[PBEsol with ACBN0's U's] AgInGeS4 (I-4): mean U of the most electronegative anion's p shell by ACBN0 = 2.9 eV